First-principles data

| Compound | Symmetry | Case | Method | Remark | Energy cost of the most favourable interchange of two atoms of different species [eV] |
|---|---|---|---|---|---|
| Ca2Sn | Pnma | elements: metals | r2SCAN+rVV10 | another defect is cheaper | 4.39 |